CmTc2O8 (space group P-3m1) / r2SCAN+rVV10 / calculated band gap with spin-orbit coupling 0.00 eV
Au3Zn2Sn2 (space group C2/m) / r²SCAN / reflectance (450 nm) 69 % / reflectance (550 nm) 69 % / reflectance (633 nm) 73 % / reflectance (650 nm) 75 %